Simulation summary

At the r²SCAN+rVV10 level, PSbV (I4/mmm, no. 139) shows a V/N of 19.3 Å³ per atom.

According to HSE06 with spin–orbit coupling, electrons in BaZn(CO3)2 (R-3) has a (PF/τ)_max (300 K) of 4.0 ×10¹⁰ W/(m K² s), a (PF/τ)_max (600 K) of 11 ×10¹⁰ W/(m K² s) and a (PF/τ)_max (900 K) of 20 ×10¹⁰ W/(m K² s).

At the r²SCAN with HSE06 band edges level, hydrogen in an interstitial position (H<sub>i</sub>) in pyrite-type platinum diphosphide (Pa-3, no. 205) (in the growth that favours it most) shows a ΔH<sub>f</sub> (E<sub>F</sub> = E<sub>VBM</sub> + E<sub>g</sub>/2) of 2.45 eV.

According to r2SCAN, AuCuNbTi (P4mm, no. 99) has an average imaginary part of the interband relative permittivity (800–2500 nm) of 28.

According to r²SCAN+rVV10 with HSE06 band edges, an AlAs(110) (F-43m)/HgCdTe<sub>2</sub>(100) (P-4m2) [zincblende (110)] junction has a barrier height for holes going from AlAs to HgCdTe<sub>2</sub> of -0.35 eV and a barrier height for electrons going from HgCdTe<sub>2</sub> to AlAs of 1.20 eV.

At the r2SCAN level, GdIn<sub>3</sub>O<sub>6</sub> (Ia-3, no. 206) (remark: the magnetic order is undecided) shows a magnetic moment per atom of 0.70 Bohr magnetons per atom.

At the r2SCAN level, CaInIrO<sub>6</sub> (P-31c, no. 163) shows a C<sub>11</sub> of 211 GPa, a C<sub>12</sub> of 118 GPa, a C<sub>13</sub> of 63.9 GPa, a C<sub>33</sub> of 86.3 GPa, a C<sub>44</sub> of 47.9 GPa and a C<sub>15</sub> of 9.9 GPa.

At the r²SCAN+rVV10 with HSE06 band edges level, the single-layer GeS/Bi(0001) interface (remark: this method failed a lab check: a barrier's change between two contacts, against spectra) shows an n-type Schottky barrier height of 1.084 eV and a p-type Schottky barrier height of 1.316 eV.

According to HSE06, Li3MnCr2Se6 (C2/m) has a calculated band gap of 0.00 eV.

According to HSE06, the indium–fluorine complex (In<sub>Ga</sub>–F<sub>O</sub>) in beta-gallium oxide (C2/m, no. 12) (remark: shallow levels aren't counted) has an only thermodynamically stable charge state of 1 e.

At the PBEsol+DMFT level, orthorhombic lanthanum cuprate (+0.75% shear strain between [001] and [100]) shows a highest long-lived on-site d-electron moment in the paramagnetic (PM) phase of 0.794 μ_B and a largest instantaneous d-electron local moment of 0.919 μ_B.

According to PBEsol+DMFT, MoNbS<sub>2</sub>Se<sub>2</sub> (Amm2, no. 38) has a highest long-lived on-site d-electron moment in the paramagnetic (PM) phase of 0.247 μ_B, a largest instantaneous d-electron local moment of 1.692 μ_B and a quasiparticle mass enhancement of 1.144.

According to r2SCAN, GaNi<sub>2</sub>Ta<sub>2</sub> (Cmmm, no. 65) has a reflectivity at 450 nm of 51 %, a reflectivity at 550 nm of 53 %, a reflectivity at 633 nm of 56 % and a reflectivity at 650 nm of 55 %.

According to r²SCAN+rVV10, Er<sub>2</sub>Se<sub>6</sub>TbTl<sub>3</sub> (C2/m, no. 12) has an average partial charge on thallium by Bader partitioning of 0.58 e, an average partial charge on terbium by Bader partitioning of 1.87 e, an average partial charge on erbium by Bader partitioning of 1.89 e and an average partial charge on selenium by Bader partitioning of -1.23 e.

At the r2SCAN level, the (103) surface of tetragonal Mo2B (I4/mcm) shows a surface energy per unit area of 3.23 J/m^2.

According to r2SCAN, As<sub>3</sub>Ni<sub>12</sub>V (P4/mmm, no. 123) has a magnetization of 0.22 T and a spin polarisation P(E<sub>F</sub>) of -8 %.

At the rMS-RPBEl level, Al<sub>3</sub>Cu<sub>2</sub>RhZr<sub>3</sub> (P-62m, no. 189) shows a D(E) averaged from about 0.2 eV below to about 0.2 eV above E<sub>F</sub> of 0.771 states/eV per atom.

At the r2SCAN level, Cu<sub>2</sub>F<sub>9</sub>PbRb<sub>3</sub> (P-3m1, no. 164) shows a Fermi-level density of states g(E<sub>F</sub>) in the presence of SOC of 0.12 per eV per atom.

According to r²SCAN with spin–orbit coupling, BaCa<sub>2</sub>MgSe<sub>4</sub> (Cmcm, no. 63) has a SOC-corrected r2SCAN band gap of 2.27 eV.

According to r2SCAN, GaNbO4 (C2/m) has an electron Fröhlich parameter α<sub>e</sub> of 3.68, a conduction-band polaron binding energy of 314 meV and a mean longitudinal optical phonon energy of 82 meV.

At the r2SCAN level, Ca<sub>2</sub>CuPd<sub>2</sub> (Immm, no. 71) shows a Ca-site V<sub>zz</sub> of -2.05 ×10²¹ V/m², an EFG asymmetry parameter η at the Ca site of 0.95, a magnitude of the Ca quadrupole coupling constant of 2.02 MHz, a highest pure quadrupole resonance frequency of calcium of 0.391 MHz, a Pd-site V<sub>zz</sub> of 12.5 ×10²¹ V/m² and an EFG asymmetry parameter η at the Pd site of 0.96.

According to r2SCAN, Cd<sub>2</sub>Nb<sub>2</sub>O<sub>7</sub> (cadmium pyroniobate) (Ima2, no. 46) has a phonon free energy at 50 K of 58 meV per atom, a phonon free energy at 100 K of 55 meV per atom, a phonon free energy at 200 K of 42 meV per atom, a phonon free energy at 298 K of 21 meV per atom, a phonon free energy at 600 K of -82 meV per atom and a phonon free energy at 1000 K of -274 meV per atom.

According to a learned potential, amorphous Se-S-Ge-Si-As (24.3 at.% S, 23 at.% Ge, 16 at.% Si and 7 at.% As, balance Se) has a dens. of 3.378 g cm⁻³, a number density of 35.258 atoms/nm³ and a mean coordination number (MCN) of 2.834.

At the r²SCAN+rVV10 with HSE06 band edges level, a Ba<sub>2</sub>ZrO<sub>4</sub>(001) (I4/mmm)/ZrOS(100) (P2<sub>1</sub>3) junction shows a barrier height for holes going from Ba<sub>2</sub>ZrO<sub>4</sub> to ZrOS of -1.33 eV and a barrier height for electrons going from ZrOS to Ba<sub>2</sub>ZrO<sub>4</sub> of -0.203 eV.